Computed values

[r2SCAN] Ta4NbRh in Cmmm: formation energy per atom = -0.24 eV per atom
[r2SCAN+rVV10] IPSi in Pca2_1, #29: formation energy per atom = -0.25 eV per atom